First-principles data

compound  symmetry  method  remark  result
HfZrNbN3  P3m1  PBE  -  cell volume V 69.34 Å³; number of formula units Z 1
CdSnGe₂O₄  Cm, no. 8  rev-vdW-DF2  -  cell volume V 234.7 Å³; number of atoms in the cell 16; volume per atom 14.67 Å³
Na₂NbNO₆  R32, no. 155  PBEsol  -  cell volume V (hexagonal axes) 430.1 Å³; number of atoms in the cell 30
C11b Cr₂Al  -  PBEsol  -  cell volume V 73.19 Å³; number of formula units Z 2
CdZnS2  P3m1  Stillinger-Weber (force field)  -  cell volume V (4 atoms) 88.62 Å³
AgCu₂SnTe₄  I-42m, no. 121  r²SCAN+rVV10  -  cell volume V 459.7 Å³; number of atoms in the cell 16
Ti₂SnSiO₈  Pmmm, no. 47  rigid-ion Morse (force field)  -  cell volume V (12 atoms) 123.8 Å³; volume per atom 10.32 Å³
MnAuIn  F-43m, no. 216  r2SCAN  -  cell volume V 256.4 Å³; number of atoms in the cell 12
Ba₂LiAuIn₄  Amm2, no. 38  PET-OMat-S (machine-learned potential)  -  cell volume V 478.8 Å³; number of formula units Z 2; volume per atom 29.92 Å³
SrSc₃(BO₃)₄  R32, no. 155  r2SCAN  -  cell volume V (hexagonal axes) 678.0 Å³; number of atoms in the cell 60
OsTeSe  Pmn2₁, no. 31  r²SCAN+rVV10  -  cell volume V 124.3 Å³; number of atoms in the cell 6
B₅NP₂As₂  R3m, no. 160  PET-OMAD-S (machine-learned potential)  -  cell volume V (hexagonal axes) 338.3 Å³; number of atoms in the cell 30
AlN  Pbam, no. 55  r2SCAN  -  cell volume V 335.7 Å³; number of atoms in the cell 32; volume per atom 10.49 Å³
MgZnAl₁₄  Amm2, no. 38  r2SCAN  -  cell volume V 519.4 Å³; number of atoms in the cell 32; volume per atom 16.23 Å³
Sn2SiGe3  Imm2  LDA  -  cell volume V 299.1 Å³; number of atoms in the cell 12
BaSr₂Zn₃O₆  C2, no. 5  HSE06  -  cell volume V 378.6 Å³; number of atoms in the cell 24; volume per atom 15.78 Å³
WMo₂  P-1, no. 2  PET-OMAD-S (machine-learned potential)  -  cell volume V 92.79 Å³; number of atoms in the cell 6; volume per atom 15.46 Å³
PbAu2Cl8  I422  r²SCAN+rVV10  -  cell volume V (Z = 2) 581.9 Å³; volume per atom 26.45 Å³
YIn₂Sn  P4/mmm, no. 123  r2SCAN  -  cell volume V (Z = 1) 100.2 Å³
Cd4MgSe2Te3  Imm2  BEEF-vdW  -  cell volume V (20 atoms) 681.7 Å³; volume per atom 34.08 Å³
Ba2CdIn7  P-4m2  r2SCAN  -  cell volume V 298.7 Å³; number of atoms in the cell 10; volume per atom 29.87 Å³
Ag₁₆Ga₇B₈AsS₃₂  I-4, no. 82  r²SCANh  -  cell volume V (Z = 2) 2420 Å³
Li₂CdSnS₄  I-42m, no. 121  PBEsol  -  cell volume V 355.2 Å³; number of formula units Z 2; volume per atom 22.20 Å³
dolomite-type TmCr(BO₃)₂  -  r²SCAN+U  -  cell volume V (hexagonal axes, Z = 3) 297.9 Å³
MgLaCuGa₂  I-4m2, no. 119  r2SCAN  -  cell volume V (Z = 2) 204.2 Å³
Ag7Cu3  C2/m  EAM (force field)  -  cell volume V 310.3 Å³; number of formula units Z 2
Ba₂MgFe₂B₂P₄O₁₈  P1, no. 1  r²SCAN+U  -  cell volume V (29 atoms) 351.8 Å³
AgCuAl₂Te₄  P-4m2, no. 115  HSE06+D3  -  cell volume V (Z = 1) 221.7 Å³
SnGe₅S₆  P2/m, no. 10  PBEsol  -  cell volume V (Z = 1) 237.6 Å³
Hg2CdTeSe2  Cmc21  r²SCAN+rVV10  -  cell volume V 736.8 Å³; number of atoms in the cell 24
beta-TeO₃  -  PBEsol  -  cell volume V (hexagonal axes) 280.3 Å³; number of formula units Z 6
CsSnI3  Pnma  BEEF-vdW  it relaxed far from the starting structure  cell volume V 1002 Å³; number of atoms in the cell 20